According to r2SCAN with HSE06 band edges, a Ce-for-Li substitution in Li8N2Se [#109] (lattice site 4a (0 0 0.42), growth environment most favourable for its incorporation) has a formation energy (charge -3, Fermi level at VBM) of 14.99 eV.